Crystal & Method & Remark & Result \\
\hline
HfS2/BiTeCl heterobilayer & r2SCAN+rVV10 & - & Eb 10.7 meV Å⁻²; d_int 3.30 angstrom; interface dipole energy 0.0354 eV \\
AlOCl/HfSSe heterobilayer & r2SCAN+rVV10 & - & Eb 11.5 meV Å⁻²; d_int 3.44 angstrom; interface dipole energy -0.0916 eV \\
WSeTe/PdS2 heterobilayer & r2SCAN+rVV10 & - & Eb 16.97 meV Å⁻²; d_int 3.503 angstrom; interface dipole energy -0.087 eV \\
Mo0.5W0.5Se2/MoS2 heterobilayer & r2SCAN+rVV10 & - & Eb 17.57 meV Å⁻²; d_int 3.487 angstrom; interface dipole energy -0.034 eV \\
PtTe2 on ZrSeS & r2SCAN+rVV10 & unreliable, as it has next to no gap & Eb 14.5 meV Å⁻²; d_int 3.48 angstrom; interface dipole energy -0.328 eV \\
Mo0.25W0.75S2/MoSeTe heterobilayer & r2SCAN+rVV10 & - & Eb 17.64 meV Å⁻²; d_int 3.673 angstrom; interface dipole energy 0.085 eV \\
SnS2/Mo0.25W0.75Te2 heterobilayer & r2SCAN+rVV10 & unreliable, as it has next to no gap & Eb 14.79 meV Å⁻²; d_int 3.661 angstrom; interface dipole energy 0.11 eV \\
MoSTe/ZrSeS heterobilayer & r2SCAN+rVV10 & unreliable, as it has next to no gap & Eb 16.2 meV Å⁻²; d_int 3.61 angstrom; interface dipole energy -0.487 eV \\
PtSe2/MoTeS heterobilayer & r2SCAN+rVV10 & - & Eb 16.4 meV Å⁻²; d_int 3.34 angstrom; interface dipole energy -0.0693 eV \\
MgAl2S4 on MoSTe & r2SCAN+rVV10 & - & Eb 14.7 meV Å⁻²; d_int 3.76 angstrom; interface dipole energy -0.0525 eV \\
WSe2 on antimonene & r2SCAN+rVV10 & - & Eb 13.74 meV Å⁻²; d_int 3.703 angstrom; interface dipole energy -0.004 eV \\
SnS2/In2Se3-tet heterobilayer & r2SCAN+rVV10 & - & Eb 11.9 meV Å⁻²; d_int 3.51 angstrom; interface dipole energy 0.0307 eV \\
SnS2 on CdPSe3 & r2SCAN+rVV10 & - & Eb 12.26 meV Å⁻²; d_int 3.496 angstrom; interface dipole energy 0.034 eV \\
ScOBr/WSe2 heterobilayer & r2SCAN+rVV10 & - & Eb 12.3 meV Å⁻²; d_int 3.55 angstrom; interface dipole energy -0.0622 eV \\
MoSTe/WSi2N4 heterobilayer & r2SCAN+rVV10 & - & Eb 19.31 meV Å⁻²; d_int 3.646 angstrom; interface dipole energy 0.131 eV \\
HgI2/GaS heterobilayer & r2SCAN+rVV10 & - & Eb 9.38 meV Å⁻²; d_int 3.582 angstrom \\